Calculated properties

Within r2SCAN+rVV10, BaO (P63/mmc) is found to have a rms displacement along one axis at 0 K (Ba) of 0.039 Å and a rms displacement along one axis at 0 K (O) of 0.070 Å.
Within r2SCAN+U, Ba(VO)2(PO4)2 (P21/c) is found to have a shear modulus of 31 GPa and a Young's modulus of 83 GPa.
Within r2SCAN+rVV10, Rb3Bi2NpS6 (C2/m) is found to have a nearest neighbours (Np–S) of 2.84 Å, a nearest neighbours (Bi–S) of 2.85 Å and a nearest neighbours (Rb–S) of 3.30 Å.
Within r2SCAN, a (0001) slab of HfCo3B2 (P6/mmm) (outermost layer a half layer of HfB2, subsurface 3 Co) is found to have a work function of 4.15 eV.
Within r2SCAN, Ba2YVO6 (Fm-3m) is found to have a mean phonon frequency (Ba) of 97 cm-1, a mean phonon frequency (Y) of 199 cm-1, a mean phonon frequency (V) of 295 cm-1 and a mean phonon frequency (O) of 361 cm-1.
Within MACE-MPA-0 (machine-learned potential), Zr2NiBiP (P63/mmc) is found to have a bulk modulus of 109 GPa.
Nb3Te2Se4 (P3m1) was studied in HSE06, where its sizes of the largest moments within atomic spheres (Nb) equals 0.63 μB.
Within r2SCAN+rVV10, a film of V3S(110) [I-42m] on MgSiAs2(110) [I-42d] (remark: this method failed a lab check: work of separation) is found to have a work of separation of 1.91 J/m².
S on P's site in RhSbP (P21/c) (in the growth that favours it most) was studied in r2SCAN with HSE06 band edges (remark: further charges may be stable), where its formation energy with Fermi level at valence band top (charge +1) equals 0.20 eV and its formation energy with Fermi level at valence band top (charge 0) equals 0.81 eV.
Within r2SCAN, Zr4NbC4 (I4/m) (remark: metallic, and in good metals electrons carry most of the heat) is found to have a bulk over shear modulus of 1.54, a longitudinal sound speed of 7.47 km/s, a transverse sound speed of 4.41 km/s, a mean sound speed of 4.88 km/s, a Debye temperature of 602 K and a minimum lattice thermal conductivity of 1.6 W/(m K).
Sr3Ir4Ge4 (I-43m) was studied in r2SCAN, where its volume equals 20.8 Å³ per atom.
Within r2SCAN and HSE06, Ag2ZnZr2F14 (C2/m) is found to have an electronic permittivity of 2.62, an ionic permittivity of 6.09, a refractive index of 1.62, a birefringence of 0.218, a reflectance below the gap of 0.056 and an electronic polarisability of 23.0 Å³ per formula unit.
Within r2SCAN, a (1 1 0) slab of YGe2 (Cmmm) (outermost layer a half layer of Ge, subsurface Ge and Ge) is found to have a work function of 4.06 eV.
BaSiO3(001) [P212121] grown on ZrO2(110) [P21/c] was studied in r2SCAN+rVV10 with HSE06 band edges, where its valence offset (film less substrate) equals -1.20 eV and its conduction offset (film less substrate) equals 0.0587 eV.
a film of Li(100) [Im-3m] on Ta3AlC2(0001) [P63/mmc], coincidence cell 2 was studied in r2SCAN+rVV10, where its work of separation equals 2.23 J/m², its shortest distance across equals 2.90 Å and its contact potential equals -2.06 eV.
Within PBEsol, YMgLaAg (F-43m) is found to have a lowest optical phonon at the zone centre (negative if imaginary) of 65.07 cm⁻¹.
Within r2SCAN, FrAgCu2Se2 (C2/m) (+2% biaxial strain in the (010) plane, other dimensions held) is found to have a lowest optical phonon at the zone centre (negative if imaginary) of 36.84 cm⁻¹, a mean electronic relative permittivity of 4.558 and a long-wavelength refractive index (mean over directions) of 2.135.
Sc3CoNi8 (R3m) was studied in r2SCAN, where its electrons per atom (filled shells, Sc 3d) equals 2.0, its band centre from the Fermi level (filled shells, Sc 3d) equals -2.37 eV, its electrons per atom (filled shells, Co 3d) equals 7.7, its band centre from the Fermi level (filled shells, Co 3d) equals -2.07 eV, its electrons per atom (filled shells, Ni 3d) equals 8.9 and its band centre from the Fermi level (filled shells, Ni 3d) equals -2.06 eV.
Within HSE06, P-4m2 AlInAs2(100) [zincblende (110)] on P-4m2 AlInP2(112) [zincblende (110)], fit 4 (remark: not checked against measurements) is found to have a valence offset (film less substrate) of 0.56 eV and a conduction offset (film less substrate) of -0.21 eV.
Electrons in BiGeTe3 (P-31m) was studied in r2SCAN + spin-orbit coupling (remark: The undoped crystal's own electrons and holes change the coefficient by 10 μV/K or more up to 10¹⁸ per cm³ at 300 K, up to 10¹⁹ at 600 K and up to 10¹⁹ at 900 K, and the second set's often at heavier doping and lower temperature too. Those values hang on the gap, and on giving electrons and holes the same relaxation time. r2SCAN usually makes a gap too narrow. HSE06 gives these bands a gap of 0.08 eV), where its Seebeck coefficient at 300 K (doping 1e+18 per cm³) equals -144 μV/K, its Seebeck coefficient at 300 K (doping 1e+19 per cm³) equals -86 μV/K and its Seebeck coefficient at 300 K (doping 1e+20 per cm³) equals -59 μV/K.
Within HSE06, a (0 0 1) slab of Ga4GeSb2Te (I-42m) (outermost layer a half layer of Ga, subsurface GeTe, from the bulk band edges) is found to have a surface ionization energy of 4.66 eV.
Y4GeSb2Te (P2/m) was studied in r2SCAN+rVV10, where its states at Fermi level with spin-orbit coupling equals 0.14 per eV per atom.
a film of WSi2(110) [I4/mmm] on Ga2O3(0001) [R-3c] was studied in r2SCAN+rVV10 (remark: this method failed a lab check: work of separation), where its work of separation equals 1.31 J/m².
Within PBEsol, ScPtGa (P63/mmc) (lattice parameters set to TiPtGa values) (remark: without LO-TO splitting) is found to have a top optical phonon of 311 cm⁻¹.